Calculated properties

r2SCAN+rVV10 gives LiInThTe3 (Cmcm) a ΔE_hull of 57 meV per atom, an atomisation energy per atom of 4.05 eV per atom, a ρ of 6.23 g/cm³ and a ΔHf (incl. SOC) of -1.018 eV per atom.
a photodiode's simulation (drift-diffusion, with HSE06's gap and AMSET on r2SCAN's bands) gives GeSi2O6 (C2/c, No. 15) (remark: for evenly absorbed light, since the calculation absorbs none) a photodiode 3 dB bandwidth of 0.64 GHz and a saturation current density J_sat of 80.2 A/cm².
r²SCAN gives Hf4Ir2Co (R-3m, No. 166) a magnetic moment of 0.16 μB per atom.
HSE gives MgAg2TeSe4 (Imma, No. 74) ((010) biaxial strain, ε∥ = +1%, ε⊥ = 0) a computed VBM–CBM gap of 0.00 eV.
r2SCAN with spin–orbit coupling predicts that hole carriers in Al3AsTe3 (Cm, No. 8) (remark: The undoped crystal's own electrons and holes change the coefficient by 10 μV/K or more up to 10¹⁹ per cm³ at 900 K, and the second set's often at heavier doping and lower temperature too. Those values hang on the gap, and on giving electrons and holes the same relaxation time. r2SCAN usually makes a gap too narrow. HSE06 gives these bands a gap of 1.13 eV) has a thermoelectric power (TEP) at 900 K with doping of 1e+18 per cubic centimetre of 107 μV/K, a thermoelectric power (TEP) at 900 K with doping of 1e+19 per cubic centimetre of 451 μV/K, a thermoelectric power (TEP) at 900 K with doping of 1e+20 per cubic centimetre of 272 μV/K and a thermoelectric power (TEP) at 900 K with doping of 1e+21 per cubic centimetre of 79 μV/K.
r2SCAN+rVV10 with HSE06 band edges predicts that Pb on Se's site in rock-salt PbSe (Fm-3m) (remark: further charges may be stable) has a zero-phonon line energy E_ZPL for capture of a hole by the defect with charge -1 of 0.41 eV, a Franck–Condon relaxation energy on hole trapping by the -1 charge state of 0.33 eV, a ⟨ħω⟩ (h⁺ capture, initial q = -1) of 12 meV, a lower limit on the Huang–Rhys factor for hole capture by a center of charge -1 of 27.8 and a classical hole capture barrier (q = -1) of 0.00 eV.
r2SCAN with spin–orbit coupling gives C13H23BrO (P2_1, No. 4) a spin-orbit-induced spin splitting in the valence band of 1 meV and a SOC-induced conduction-band spin splitting of 0.00 meV.
r²SCAN gives ZrRhPd2 (P4/mmm, No. 123) a V/N of 15.7 A^3/atom.
r²SCAN gives SrAlGeO3(BO3) (P-3, No. 147) an E_form of -2.73 eV per atom.
r²SCAN predicts that Ba2PrSbO6 (R-3, No. 148) (remark: 4f levels left out) has a ΔE_hull of 0.0 meV per atom, a ρ of 6.57 g/cm³ and a ΔHf (incl. SOC) of -2.824 eV per atom. In the lab, Ba2PrSbO6 (Fm-3m) shows a density of 6.676 g/cm³.
r²SCAN gives NaEuO2 (C2/c, No. 15) a NN Eu–O separation of 2.33 Å and a NN Na–O separation of 2.43 Å.
r2SCAN+U, scaled to measurement gives paralstonite Ba0.5Ca0.5CO3 a r²SCAN+U emission energy Eem of Mn²⁺ of 2.03 eV.